DFT-r2SCAN run on Y2VO4(PO4) (I-4m2), temperature: 300 finished: lattice thermal conductivity along [001] at room temperature obtained by solving the BTE with r2SCAN force constants = 11.36 W m⁻¹ K⁻¹
DFT-r2SCAN run on orthorhombic Cs₅GeBi₂As (Pnma, no. 62), temperature: 300 finished: lattice thermal conductivity along [001] at room temperature obtained by solving the BTE with r2SCAN force constants = 0.20 W m⁻¹ K⁻¹
DFT-r2SCAN run on orthorhombic Zn₂AsN₃ (Cmc2₁, no. 36), temperature: 300 finished: lattice thermal conductivity along [001] at room temperature obtained by solving the BTE with r2SCAN force constants = 40.25 W m⁻¹ K⁻¹
DFT-r2SCAN run on Ga3Al5O12 (R3), temperature: 300 finished: lattice thermal conductivity along [001] at room temperature obtained by solving the BTE with r2SCAN force constants = 17.84 W m⁻¹ K⁻¹